r2SCAN gives ScPd2Ge3 in I4/mmm a volume-normalized absorption cross section of a small nanosphere in water (400–700 nm) of 15 μm²/μm³ and a volume-normalized absorption cross section of a small nanosphere in water (700–1350 nm) of 4.2 μm²/μm³.

r2SCAN predicts that monoclinic titanium diantimonide in C2/m, no. 12 has a volume-normalized absorption cross section of a small nanosphere in water (400–700 nm) of 9.7 μm²/μm³ and a volume-normalized absorption cross section of a small nanosphere in water (700–1350 nm) of 5.0 μm²/μm³.

r2SCAN predicts that orthorhombic Ca₅Pd₆Sn in Immm, no. 71 has a volume-normalized absorption cross section of a small nanosphere in water (400–700 nm) of 35 μm²/μm³ and a volume-normalized absorption cross section of a small nanosphere in water (700–1350 nm) of 4.9 μm²/μm³.

r2SCAN gives cubic Zr₃CdH in Pm3̄m, no. 221 a volume-normalized absorption cross section of a small nanosphere in water (400–700 nm) of 17 μm²/μm³ and a volume-normalized absorption cross section of a small nanosphere in water (700–1350 nm) of 4.1 μm²/μm³.

r2SCAN gives tetragonal PtSn₅ in I4/mcm, no. 140 a volume-normalized absorption cross section of a small nanosphere in water (400–700 nm) of 9.9 μm²/μm³ and a volume-normalized absorption cross section of a small nanosphere in water (700–1350 nm) of 2.7 μm²/μm³.

r2SCAN gives monoclinic AgZn₄Ga₅ in C2/m, no. 12 a volume-normalized absorption cross section of a small nanosphere in water (400–700 nm) of 5.3 μm²/μm³ and a volume-normalized absorption cross section of a small nanosphere in water (700–1350 nm) of 1.3 μm²/μm³.

r2SCAN predicts that orthorhombic ScPtSi₂ in Cmcm, no. 63 has a volume-normalized absorption cross section of a small nanosphere in water (400–700 nm) of 16 μm²/μm³ and a volume-normalized absorption cross section of a small nanosphere in water (700–1350 nm) of 6.4 μm²/μm³.

r2SCAN gives rhombohedral AgAl₆ in R3̄m, no. 166 a volume-normalized absorption cross section of a small nanosphere in water (400–700 nm) of 3.8 μm²/μm³ and a volume-normalized absorption cross section of a small nanosphere in water (700–1350 nm) of 1.0 μm²/μm³.

r2SCAN+rVV10 predicts that tetragonal CuIn₂Se₄ in I4̄, no. 82 has a volume-normalized absorption cross section of a small nanosphere in water (400–700 nm) of 5.2 μm²/μm³ and a volume-normalized absorption cross section of a small nanosphere in water (700–1350 nm) of 14 μm²/μm³.

r2SCAN gives hexagonal Y₅Tl₃ in P6₃/mcm, no. 193 a volume-normalized absorption cross section of a small nanosphere in water (400–700 nm) of 22 μm²/μm³ and a volume-normalized absorption cross section of a small nanosphere in water (700–1350 nm) of 5.7 μm²/μm³.

r2SCAN predicts that monoclinic Sr₂In₃Sn₂ in C2/m, no. 12 has a volume-normalized absorption cross section of a small nanosphere in water (400–700 nm) of 17 μm²/μm³ and a volume-normalized absorption cross section of a small nanosphere in water (700–1350 nm) of 4.8 μm²/μm³.

r2SCAN predicts that cubic MgWFe₄ in F4̄3m, no. 216 has a volume-normalized absorption cross section of a small nanosphere in water (400–700 nm) of 10 μm²/μm³ and a volume-normalized absorption cross section of a small nanosphere in water (700–1350 nm) of 3.9 μm²/μm³.

r2SCAN gives YPtSi in Pnma a volume-normalized absorption cross section of a small nanosphere in water (400–700 nm) of 17 μm²/μm³ and a volume-normalized absorption cross section of a small nanosphere in water (700–1350 nm) of 8.0 μm²/μm³.

r2SCAN gives Hf3Zr2In in Cmmm a volume-normalized absorption cross section of a small nanosphere in water (400–700 nm) of 15 μm²/μm³ and a volume-normalized absorption cross section of a small nanosphere in water (700–1350 nm) of 4.5 μm²/μm³.

r2SCAN gives orthorhombic Ti₂V₃B₆ in Cmmm, no. 65 a volume-normalized absorption cross section of a small nanosphere in water (400–700 nm) of 12 μm²/μm³ and a volume-normalized absorption cross section of a small nanosphere in water (700–1350 nm) of 5.0 μm²/μm³.

r2SCAN predicts that orthorhombic uranium borocarbide in Cmcm, no. 63 has a volume-normalized absorption cross section of a small nanosphere in water (400–700 nm) of 15 μm²/μm³ and a volume-normalized absorption cross section of a small nanosphere in water (700–1350 nm) of 4.2 μm²/μm³.